[r2SCAN+rVV10] tetragonal Te [I422]: magnetization M = 0.00 μ_B/atom
[r2SCAN] hexagonal OSi3Ta2Zr3 [P6_3/mcm]: magnetization M = 0.00 μ_B/atom
[PBEsol+SOC] tetragonal As2PdU [P4/nmm]: magnetization M = 0.00 μ_B/atom
[r2SCAN+rVV10] Bi16Te23 [P-3m1]: magnetization M = 0.00 μ_B/atom
[r2SCAN+rVV10] monoclinic CsIn5Te8 [P2]: magnetization M = 0.00 μ_B/atom
[PBEsol+SOC] trigonal As2EuMg2 [P-3m1], biaxial ε∥ = -0.5%, (0001) plane: magnetization M = 1.39 μ_B/atom
[r2SCAN] trigonal CO2Zr6 [P-31m]: magnetization M = 0.00 μ_B/atom
[r2SCAN] monoclinic As2BrGd5O10 [C2/m]: magnetization M = 0.00 μ_B/atom
[HSE06] hexagonal GeMn [P6/mmm], ferromagnetic (0001) planes stacked antiferromagnetically: magnetization M = 0.00 μ_B/atom [expt.: GeMn (B20, P213): saturation moment per atom = 0.95 μB (in a saturating field, 5 K, approximate; field-induced technical saturation above about 13 T, helimagnet, magnetization curves)]
[r2SCAN+rVV10] trigonal S5Sc2Zn2 [P-3m1]: magnetization M = 0.00 μ_B/atom
[r2SCAN] hexagonal H2RuTh [P-6m2]: magnetization M = 0.00 μ_B/atom
[HSE06] α-Mg2O4Si: magnetization M = 0.00 μ_B/atom
[r2SCAN] ScCo2B2 [I4/mmm]: magnetization M = 0.00 μ_B/atom
[r2SCAN] Cs2SiH6 [Fm-3m]: magnetization M = 0.00 μ_B/atom
[r2SCAN] rhombohedral C4TaUZr2 [R3m]: magnetization M = 0.18 μ_B/atom
[r2SCAN] Cs2NaRuC6N6 [Fm-3m]: magnetization M = 0.06 μ_B/atom